1. 2H-WS2, at 1.5 GPa: DD-RSH-CAM calculated bandgap 1.42 eV; vs experiment: WS2 (2H, P63/mmc) at ambient pressure: band gap = 1.35 eV (bulk)
2. Ni2O(PO4) (I4_1/amd, tetragonal): HSE06 calculated bandgap 0.00 eV
3. C2Cl4S2 (P21/c): evGW0@PBEsol calculated bandgap 5.60 eV
4. Cs2NaTlF6 (Fm-3m, cubic): HSE06 calculated bandgap 5.66 eV
5. YZrGe (P4/nmm, tetragonal): optB88-vdW calculated bandgap 0.00 eV
6. Sr4Ru4O11 (P1, triclinic): HSE06 calculated bandgap 0.15 eV
7. TmAgS2 (I41md): r²SCANh (remark: 4f levels left out) calculated bandgap 1.94 eV
8. Mg4PtAg2 (R-3m, rhombohedral): r2SCAN calculated bandgap 0.00 eV
9. Gd3OsO7 (Amm2, orthorhombic): r2SCAN calculated bandgap 1.10 eV
10. AlZrO2N (P6_3/mmc, hexagonal): HSE06 calculated bandgap 2.80 eV
11. HfPt5In2 (I4/mmm): r2SCAN calculated bandgap 0.00 eV
12. ordered Mg0.4Zn0.6Te(100) (I-4m2, tetragonal), 6.6 Å film: HSE12 calculated bandgap 2.67 eV
13. Gd2Cl3 (C2/m, monoclinic): HSE06 calculated bandgap 1.14 eV; vs experiment: band gap = 0.85 eV (electrical measurements)
14. ordered Sc0.25In0.5Al0.25N (P2/m, monoclinic): B3LYP calculated bandgap 2.52 eV
15. ordered Rb1.5Na0.5BeH4 (P-3m1, trigonal): HSE06 calculated bandgap 5.47 eV
16. YScIr2 (P4/mmm): r2SCAN calculated bandgap 0.00 eV